Computed values

Within AM05, TiPtSi [F-43m] is found to have a unit cell volume (12 atoms) of 198.5 Å³ and a volume per atom of 16.54 Å³.
Within DFT (PBEsol), CuBO2 [P21/c] is found to have a volume of the unit cell (Z = 4) of 177.6 Å³ and a volume per atom of 11.10 Å³.
LaAgMgIn4 [P4/mmm] was studied in PET-OMAD-S (machine-learned potential), where its conventional cell volume (Z = 1) equals 172.1 Å³ and its volume per atom equals 24.59 Å³.
Within DFT (PBEsol), Ta3Rh [Cmcm] is found to have a conventional cell volume (Z = 4) of 263.5 Å³.
Within DFT (PBEsol), Hf2Co3Ge [P63/mmc] is found to have a cell volume (Z = 2) of 162.6 Å³.
CuSiAsSe [R3m] was studied in HSE06 hybrid DFT, where its conventional cell volume (hexagonal axes, Z = 3) equals 250.1 Å³.
ReO(PO4) [P4/n] was studied in r2SCAN meta-GGA, where its unit cell volume equals 164.6 Å³, its number of formula units Z equals 2 and its volume per atom equals 11.76 Å³.
Within optB86b-vdW, ZrVRu2 [P4/mmm] is found to have a conventional cell volume (Z = 1) of 61.08 Å³ and a volume per atom of 15.27 Å³.
Within HSE06 hybrid DFT, WMoRh2 [P4/mmm] is found to have a volume of the conventional unit cell of 57.40 Å³ and a number of formula units Z of 1.
BaGa3Al [I4mm] was studied in r2SCAN meta-GGA, where its cell volume V (Z = 2) equals 227.2 Å³ and its volume per atom equals 22.72 Å³.
MoRh5Pt6 [Immm] was studied in r2SCAN meta-GGA, where its volume of the unit cell equals 350.4 Å³ and its number of formula units Z equals 2.
SnGeO4 [Cmmm] was studied in PET-OMat-S (machine-learned potential), where its volume of the conventional unit cell equals 134.0 Å³, its number of formula units Z equals 2 and its volume per atom equals 11.17 Å³.
Within GFN1-xTB (tight binding), B2AsP [P-4m2] is found to have a volume of the unit cell (4 atoms) of 50.13 Å³.
LiRhS2 [P-3m1] was studied in PBEsol0, where its cell volume equals 60.59 Å³, its number of formula units Z equals 1 and its volume per atom equals 15.15 Å³.
Within r2SCAN+D3(BJ), GaAlSeS [P3m1] is found to have a conventional cell volume of 92.36 Å³, a number of formula units Z of 1 and a volume per atom of 23.09 Å³.
Within r2SCAN+U, ZnMn11O16 [C222] is found to have a unit-cell volume (56 atoms) of 626.6 Å³.
Within DFT (PBEsol), IrAg [Cmmm] is found to have a cell volume (Z = 2) of 61.42 Å³ and a volume per atom of 15.35 Å³.
Within MACE-MPA-0 (machine-learned potential), HfTiCu [P4/nmm] is found to have a volume of the conventional unit cell (6 atoms) of 103.1 Å³ and a volume per atom of 17.18 Å³.
Within r2SCAN meta-GGA, Ta4NiP [Pmc21] is found to have a volume of the unit cell of 187.6 Å³ and a number of atoms in the cell of 12.
NaBaInSe3 [Cmcm] was studied in r2SCAN+rVV10, where its conventional cell volume equals 684.0 Å³, its number of formula units Z equals 4 and its volume per atom equals 28.50 Å³.
Within r2SCAN meta-GGA, MgZnSe2 [Fdd2] is found to have a unit cell volume of 782.0 Å³ and a number of formula units Z of 8.
Within DFT-LDA, Cr3Si [Fm-3m] is found to have a unit cell volume (Z = 4) of 173.8 Å³.
Within PET-OMAD-S (machine-learned potential), RhAgCu4 [P4/mmm] is found to have a unit cell volume of 75.77 Å³, a number of atoms in the cell of 6 and a volume per atom of 12.63 Å³.
NaMgBO3 [P-1] was studied in r2SCAN meta-GGA, where its unit cell volume equals 126.4 Å³ and its number of atoms in the cell equals 12.
Within DFT (PBEsol), PbTi2O5 [C2] is found to have a conventional cell volume of 585.3 Å³ and a number of formula units Z of 6.
Within HSE06 hybrid DFT, Ga4As3Bi [P-43m] is found to have a volume of the conventional unit cell of 198.7 Å³ and a number of atoms in the cell of 8.
Within BEEF-vdW, YTaPb [P4/nmm] is found to have a cell volume of 148.7 Å³ and a number of formula units Z of 2.
Within r2SCAN meta-GGA, CaGaF5 [C2/m] is found to have a unit-cell volume of 201.4 Å³ and a number of atoms in the cell of 14.
HfRh5 [Cmmm] was studied in HSE12s, where its conventional cell volume equals 172.6 Å³ and its number of atoms in the cell equals 12.
Within SCAN, RbZnP [P63/mmc] is found to have a conventional cell volume (6 atoms) of 155.2 Å³.
Sc2W3N6 [P63/mcm] was studied in r2SCAN meta-GGA, where its unit cell volume (Z = 2) equals 237.4 Å³ and its volume per atom equals 10.79 Å³.
Within PBE+D3(BJ), Ga2SeS [P3m1] is found to have a cell volume of 183.8 Å³ and a number of formula units Z of 2.